Task: estimate the r2SCAN, with independent particles result for Ba2Al3Ge [Pmm2].
Answer: extinction coefficient k of the film at 365 nm 2.35 and refractive index n of the film at 365 nm 2.42

Task: estimate the r²SCAN result for Nb₅Rh₄Zn [P4/mmm, No. 123].
Answer: Nb-4d N(EF) per eV per Nb atom 0.98, Rh-4d N(EF) per eV per Rh atom 0.40 and Zn-3d N(EF) per eV per Zn atom 0.021